## MgCuP (F-43m, No. 216)
PET-OMAD-S (machine-learned potential) results
unit cell volume: 191.7 Å³
number of formula units Z: 4

## MnIrSi (Pnma)
r2SCAN meta-GGA results
unit cell volume: 170.6 Å³
number of atoms in the cell: 12

## CuGe (Imma, No. 74)
r2SCAN meta-GGA results
unit cell volume (16 atoms): 244.6 Å³
volume per atom: 15.29 Å³

## AgCuF6 (R-3, No. 148)
HSE06 hybrid DFT results
unit cell volume (hexagonal axes, Z = 3): 310.3 Å³

## PaN (P6_3/mmc, No. 194)
rev-vdW-DF2 results
unit cell volume (4 atoms): 60.91 Å³

## MgLaZn (P-62m, No. 189)
MACE-MPA-0 (machine-learned potential) results
unit cell volume: 229.4 Å³
number of formula units Z: 3

## Ti2NbTaSi8 (Pmm2, No. 25)
PET-OMat-S (machine-learned potential) results
unit cell volume: 176.8 Å³
number of atoms in the cell: 12

## forsterite (Mg2SiO4)
HSE06 hybrid DFT results
unit cell volume: 290.1 Å³
number of atoms in the cell: 28
volume per atom: 10.36 Å³

## HfWNbN3 (Imm2, No. 44)
DFT (PBE) results
unit cell volume (Z = 2): 131.4 Å³
volume per atom: 10.95 Å³

## Y3Si2O6Cl5 (C2/m, No. 12)
r2SCAN meta-GGA results
unit cell volume (64 atoms): 1242 Å³
volume per atom: 19.41 Å³

## RuPtNi4Si6 (Pmm2, No. 25)
HISS+SOC results
unit cell volume: 142.9 Å³
number of atoms in the cell: 12
volume per atom: 11.90 Å³

## Ca5La (P-6m2)
r2SCAN meta-GGA results
unit cell volume (6 atoms): 255.1 Å³
volume per atom: 42.51 Å³

## Y2NiPdSi (Imm2, No. 44)
r2SCAN meta-GGA results
unit cell volume (Z = 2): 189.6 Å³

## cubic PbZrO3 (Pm-3m)
SevenNet-l3i5 (machine-learned potential) results
unit cell volume (5 atoms): 74.61 Å³

## SrCd2PbTeSe3 (Pm, No. 6)
HSE06 hybrid DFT results
unit cell volume: 256.5 Å³
number of formula units Z: 1

## MoAl2 (Pmmn, No. 59)
optPBE-vdW results
unit cell volume (Z = 2): 94.46 Å³